{"compound": "CoNi2AuAl4", "space_group": "R-3m, rhombohedral", "method": "r2SCAN meta-GGA", "E_above_hull [meV per atom]": 74, "cohesive energy of the solid [eV/atom]": 4.48, "density of states at the Fermi energy [per eV per atom]": 0.26, "unrenormalised electronic heat capacity coefficient [mJ/(mol K²)]": 4.88, "crystallographic density Dx [g/cc]": 7.79, "formation energy per atom including spin-orbit coupling [eV/atom]": -0.513}
{"compound": "Zr6MoSb2", "space_group": "P-62m", "method": "r2SCAN meta-GGA", "E_above_hull [meV per atom]": 34, "cohesive energy of the solid [eV/atom]": 5.48, "density of states at the Fermi energy [per eV per atom]": 0.62, "unrenormalised electronic heat capacity coefficient [mJ/(mol K²)]": 13.05, "crystallographic density Dx [g/cc]": 7.43, "formation energy per atom including spin-orbit coupling [eV/atom]": -0.496}
{"compound": "TiSnTe2", "space_group": "R-3m", "method": "r2SCAN+rVV10", "E_above_hull [meV per atom]": 140, "cohesive energy of the solid [eV/atom]": 3.83, "density of states at the Fermi energy [per eV per atom]": 0.58, "unrenormalised electronic heat capacity coefficient [mJ/(mol K²)]": 5.44, "crystallographic density Dx [g/cc]": 6.13, "formation energy per atom including spin-orbit coupling [eV/atom]": -0.477}
{"compound": "Ca2Pd3CuSn4", "space_group": "P-4m2, tetragonal", "method": "r2SCAN meta-GGA", "E_above_hull [meV per atom]": 40, "cohesive energy of the solid [eV/atom]": 3.93, "density of states at the Fermi energy [per eV per atom]": 0.41, "unrenormalised electronic heat capacity coefficient [mJ/(mol K²)]": 9.6, "crystallographic density Dx [g/cc]": 7.06, "formation energy per atom including spin-orbit coupling [eV/atom]": -0.590}
{"compound": "EuAlSn", "space_group": "P63/mmc", "method": "r2SCAN meta-GGA", "E_above_hull [meV per atom]": 0.0, "cohesive energy of the solid [eV/atom]": 3.59, "density of states at the Fermi energy [per eV per atom]": 0.20, "unrenormalised electronic heat capacity coefficient [mJ/(mol K²)]": 1.41, "crystallographic density Dx [g/cc]": 6.15, "formation energy per atom including spin-orbit coupling [eV/atom]": -0.584}
{"compound": "Sr4Mn3Ge3O15", "space_group": "P6_3/m, hexagonal", "method": "r2SCAN+U", "E_above_hull [meV per atom]": 0.0, "density of states at the Fermi energy [per eV per atom]": 0.14, "unrenormalised electronic heat capacity coefficient [mJ/(mol K²)]": 8.5, "crystallographic density Dx [g/cc]": 4.82}
{"compound": "Ba2Rh3IrSb4", "space_group": "P-4m2, tetragonal", "method": "r2SCAN meta-GGA", "E_above_hull [meV per atom]": 48, "cohesive energy of the solid [eV/atom]": 4.49, "density of states at the Fermi energy [per eV per atom]": 0.50, "unrenormalised electronic heat capacity coefficient [mJ/(mol K²)]": 11.7, "crystallographic density Dx [g/cc]": 9.05, "formation energy per atom including spin-orbit coupling [eV/atom]": -0.718}
{"compound": "GdPtAl", "space_group": "Pnma", "method": "r2SCAN meta-GGA", "E_above_hull [meV per atom]": 0.0, "cohesive energy of the solid [eV/atom]": 5.61, "density of states at the Fermi energy [per eV per atom]": 0.46, "unrenormalised electronic heat capacity coefficient [mJ/(mol K²)]": 3.27, "crystallographic density Dx [g/cc]": 10.51, "formation energy per atom including spin-orbit coupling [eV/atom]": -1.177}
{"compound": "ZrTi2Co", "space_group": "P4/mmm, tetragonal", "method": "r2SCAN meta-GGA", "E_above_hull [meV per atom]": 65, "cohesive energy of the solid [eV/atom]": 5.09, "density of states at the Fermi energy [per eV per atom]": 0.91, "unrenormalised electronic heat capacity coefficient [mJ/(mol K²)]": 8.52, "crystallographic density Dx [g/cc]": 6.15}
{"compound": "La2Fe7", "space_group": "R-3m, rhombohedral", "method": "r2SCAN meta-GGA", "E_above_hull [meV per atom]": 144, "cohesive energy of the solid [eV/atom]": 4.36, "density of states at the Fermi energy [per eV per atom]": 0.77, "unrenormalised electronic heat capacity coefficient [mJ/(mol K²)]": 16.29, "crystallographic density Dx [g/cc]": 7.48}
{"compound": "Y4C2PH", "space_group": "Cmcm", "method": "r2SCAN meta-GGA", "E_above_hull [meV per atom]": 0.0, "cohesive energy of the solid [eV/atom]": 5.58, "density of states at the Fermi energy [per eV per atom]": 0.008, "unrenormalised electronic heat capacity coefficient [mJ/(mol K²)]": 0.16, "crystallographic density Dx [g/cc]": 4.83}
{"compound": "Y3CuZn3", "space_group": "C2/m, monoclinic", "method": "r2SCAN meta-GGA", "E_above_hull [meV per atom]": 38, "cohesive energy of the solid [eV/atom]": 3.29, "density of states at the Fermi energy [per eV per atom]": 0.60, "unrenormalised electronic heat capacity coefficient [mJ/(mol K²)]": 9.94, "crystallographic density Dx [g/cc]": 5.83}
{"compound": "CoNi5Pt6", "space_group": "Immm, orthorhombic", "method": "r2SCAN meta-GGA", "E_above_hull [meV per atom]": 0.0, "cohesive energy of the solid [eV/atom]": 5.31, "density of states at the Fermi energy [per eV per atom]": 0.91, "unrenormalised electronic heat capacity coefficient [mJ/(mol K²)]": 25.8, "crystallographic density Dx [g/cc]": 16, "formation energy per atom including spin-orbit coupling [eV/atom]": -0.127}
{"compound": "CoPdSn4", "space_group": "R-3m", "method": "r2SCAN meta-GGA", "E_above_hull [meV per atom]": 25, "cohesive energy of the solid [eV/atom]": 3.79, "density of states at the Fermi energy [per eV per atom]": 0.33, "unrenormalised electronic heat capacity coefficient [mJ/(mol K²)]": 4.74, "crystallographic density Dx [g/cc]": 8.47, "formation energy per atom including spin-orbit coupling [eV/atom]": -0.141}
{"compound": "Hf2VPd9", "space_group": "P4/mmm, tetragonal", "method": "r2SCAN meta-GGA", "E_above_hull [meV per atom]": 0.0, "cohesive energy of the solid [eV/atom]": 5.21, "density of states at the Fermi energy [per eV per atom]": 0.24, "unrenormalised electronic heat capacity coefficient [mJ/(mol K²)]": 6.8, "crystallographic density Dx [g/cc]": 12.25, "formation energy per atom including spin-orbit coupling [eV/atom]": -0.680}
{"compound": "Co3Cu2Al8", "space_group": "Cmmm, orthorhombic", "method": "r2SCAN meta-GGA", "E_above_hull [meV per atom]": 72, "cohesive energy of the solid [eV/atom]": 4.22, "density of states at the Fermi energy [per eV per atom]": 0.32, "unrenormalised electronic heat capacity coefficient [mJ/(mol K²)]": 9.9, "crystallographic density Dx [g/cc]": 4.71}
{"compound": "Zr5C3As2", "space_group": "R-3m, rhombohedral", "method": "r2SCAN meta-GGA", "E_above_hull [meV per atom]": 16, "cohesive energy of the solid [eV/atom]": 6.82, "density of states at the Fermi energy [per eV per atom]": 0.39, "unrenormalised electronic heat capacity coefficient [mJ/(mol K²)]": 9.3, "crystallographic density Dx [g/cc]": 6.76}
{"compound": "MgPt2Zn", "space_group": "Cmmm", "method": "r2SCAN meta-GGA", "E_above_hull [meV per atom]": 10, "cohesive energy of the solid [eV/atom]": 4.41, "density of states at the Fermi energy [per eV per atom]": 0.21, "unrenormalised electronic heat capacity coefficient [mJ/(mol K²)]": 1.96, "crystallographic density Dx [g/cc]": 13.54, "formation energy per atom including spin-orbit coupling [eV/atom]": -0.734}
{"compound": "Li4RhPdTl2", "space_group": "P-4m2, tetragonal", "method": "r2SCAN meta-GGA", "E_above_hull [meV per atom]": 0.0, "cohesive energy of the solid [eV/atom]": 2.82, "density of states at the Fermi energy [per eV per atom]": 0.39, "unrenormalised electronic heat capacity coefficient [mJ/(mol K²)]": 7.36, "crystallographic density Dx [g/cc]": 8.25, "formation energy per atom including spin-orbit coupling [eV/atom]": -0.344}
{"compound": "Y2ScHf3N6", "space_group": "C2/m, monoclinic", "method": "r2SCAN meta-GGA", "E_above_hull [meV per atom]": 19, "cohesive energy of the solid [eV/atom]": 7.01, "density of states at the Fermi energy [per eV per atom]": 0.22, "unrenormalised electronic heat capacity coefficient [mJ/(mol K²)]": 6.2, "crystallographic density Dx [g/cc]": 9.37, "formation energy per atom including spin-orbit coupling [eV/atom]": -2.002}
{"compound": "Ti6In2H", "space_group": "Fm-3m", "method": "r2SCAN meta-GGA", "E_above_hull [meV per atom]": 6, "cohesive energy of the solid [eV/atom]": 4.18, "density of states at the Fermi energy [per eV per atom]": 0.75, "unrenormalised electronic heat capacity coefficient [mJ/(mol K²)]": 15.93, "crystallographic density Dx [g/cc]": 5.92}
{"compound": "UMn4P2", "space_group": "P42/mnm", "method": "r2SCAN meta-GGA", "E_above_hull [meV per atom]": 0.0, "cohesive energy of the solid [eV/atom]": 4.24, "density of states at the Fermi energy [per eV per atom]": 0.70, "unrenormalised electronic heat capacity coefficient [mJ/(mol K²)]": 11.55, "crystallographic density Dx [g/cc]": 8.19, "formation energy per atom including spin-orbit coupling [eV/atom]": -0.645}
{"compound": "Sr2CuP2", "space_group": "C2/m, monoclinic", "method": "r2SCAN meta-GGA", "E_above_hull [meV per atom]": 59, "cohesive energy of the solid [eV/atom]": 3.87, "density of states at the Fermi energy [per eV per atom]": 0.03, "unrenormalised electronic heat capacity coefficient [mJ/(mol K²)]": 0.30, "crystallographic density Dx [g/cc]": 4.35}
{"compound": "NaLiGa3", "space_group": "Cmcm, orthorhombic", "method": "r2SCAN meta-GGA", "E_above_hull [meV per atom]": 47, "cohesive energy of the solid [eV/atom]": 2.48, "density of states at the Fermi energy [per eV per atom]": 0.20, "unrenormalised electronic heat capacity coefficient [mJ/(mol K²)]": 2.35, "crystallographic density Dx [g/cc]": 4.35}
{"compound": "Mg2Mn3ScS8", "space_group": "C2/m, monoclinic", "method": "r2SCAN meta-GGA", "E_above_hull [meV per atom]": 64, "cohesive energy of the solid [eV/atom]": 4.21, "density of states at the Fermi energy [per eV per atom]": 0.19, "unrenormalised electronic heat capacity coefficient [mJ/(mol K²)]": 6.2, "crystallographic density Dx [g/cc]": 3.06}
{"compound": "YCuGa2", "space_group": "Cmmm, orthorhombic", "method": "r2SCAN meta-GGA", "E_above_hull [meV per atom]": 10, "cohesive energy of the solid [eV/atom]": 4.01, "density of states at the Fermi energy [per eV per atom]": 0.45, "unrenormalised electronic heat capacity coefficient [mJ/(mol K²)]": 4.24, "crystallographic density Dx [g/cc]": 6.63}
{"compound": "Cs2BH4", "space_group": "P2_1/m, monoclinic", "method": "r2SCAN+rVV10", "E_above_hull [meV per atom]": 28, "cohesive energy of the solid [eV/atom]": 2.84, "density of states at the Fermi energy [per eV per atom]": 0.17, "unrenormalised electronic heat capacity coefficient [mJ/(mol K²)]": 2.73, "crystallographic density Dx [g/cc]": 2.27}
{"compound": "YScBiTe", "space_group": "R3m, rhombohedral", "method": "r2SCAN+rVV10", "E_above_hull [meV per atom]": 80, "cohesive energy of the solid [eV/atom]": 4.58, "density of states at the Fermi energy [per eV per atom]": 0.37, "unrenormalised electronic heat capacity coefficient [mJ/(mol K²)]": 3.44, "crystallographic density Dx [g/cc]": 6.90, "formation energy per atom including spin-orbit coupling [eV/atom]": -1.165}
{"compound": "TiCoPt2", "space_group": "I4/mmm, tetragonal", "method": "r2SCAN meta-GGA", "E_above_hull [meV per atom]": 0.0, "cohesive energy of the solid [eV/atom]": 5.95, "density of states at the Fermi energy [per eV per atom]": 0.44, "unrenormalised electronic heat capacity coefficient [mJ/(mol K²)]": 4.12, "crystallographic density Dx [g/cc]": 14.57, "formation energy per atom including spin-orbit coupling [eV/atom]": -0.751}
{"compound": "Ti3WN4", "space_group": "Pm-3m, cubic", "method": "r2SCAN meta-GGA", "E_above_hull [meV per atom]": 138, "cohesive energy of the solid [eV/atom]": 6.59, "density of states at the Fermi energy [per eV per atom]": 0.49, "unrenormalised electronic heat capacity coefficient [mJ/(mol K²)]": 9.28, "crystallographic density Dx [g/cc]": 8.28, "formation energy per atom including spin-orbit coupling [eV/atom]": -1.432}
{"compound": "Cu5Ge2", "space_group": "Cmcm, orthorhombic", "method": "r2SCAN meta-GGA", "E_above_hull [meV per atom]": 73, "cohesive energy of the solid [eV/atom]": 3.82, "density of states at the Fermi energy [per eV per atom]": 0.34, "unrenormalised electronic heat capacity coefficient [mJ/(mol K²)]": 5.53, "crystallographic density Dx [g/cc]": 8.29}
{"compound": "Y4Rh7P6", "space_group": "Im-3m, cubic", "method": "r2SCAN meta-GGA", "E_above_hull [meV per atom]": 96, "cohesive energy of the solid [eV/atom]": 5.61, "density of states at the Fermi energy [per eV per atom]": 0.40, "unrenormalised electronic heat capacity coefficient [mJ/(mol K²)]": 16.1, "crystallographic density Dx [g/cc]": 7.69}